Computed values

r2SCAN+SOC gives the (110) surface of Zr5Ti4Ir4 (space group I4/m) (22.4 Å film) a DOS near E<sub>F</sub> (about ±0.2 eV) of 0.880 states/eV per atom.
r2SCAN predicts that a (110)-oriented surface of Co<sub>3</sub>GaAl<sub>2</sub> (space group No. 123) (thickness t = 8.0 Å) has a DOS near E<sub>F</sub> (about ±0.2 eV) of 0.636 states/eV per atom.
GAM predicts that HgGaSe<sub>2</sub> (space group No. 140) has a DOS near E<sub>F</sub> (about ±0.2 eV) of 0.575 states/eV per atom.
LDA gives HfCo<sub>3</sub>Zn<sub>2</sub> (space group No. 123) a DOS near E<sub>F</sub> (about ±0.2 eV) of 0.624 states/eV per atom and a maximum atom-resolved spin moment of 0.000 μB.